Calculated properties

formula & system & theory & core-level shift (CLS) [eV] & core-level shift excluding final-state screening [eV] & core-level shift due to final-state effects [eV] \\
\hline
pyrochlore Lu$_{2}$Ru$_{2}$O$_{7}$ & Lu 4d core level, reference: lutetium, in space group 194 & r2SCAN & 0.31 & -1.45 & 1.75 \\